| compound | symmetry | method | energy above hull [meV/atom] | cohesive energy [eV/atom] | states at Fermi level [per eV per atom] | unenhanced Sommerfeld coefficient [mJ/(mol K²)] | density [g/cm³] | formation energy with spin-orbit coupling [eV/atom] |
|---|---|---|---|---|---|---|---|---|
| WCr3B4 | Imm2 | r²SCAN | 7 | 5.81 | 0.33 | 6.32 | 8.92 | -0.401 |
| IrPd7Pt4 | P-3m1 | r²SCAN | 24 | 4.89 | 1.54 | 43.6 | 15.9 | -0.012 |